Calculated properties

When Ni₇Ge₃ (space group #12) is calculated with r2SCAN meta-GGA, the twice the first moment of the Eliashberg function α²F(ω) in r2SCAN is 83 meV² and the logarithmic moment ω_log of the Eliashberg spectral function at the r2SCAN level is 12.8 meV.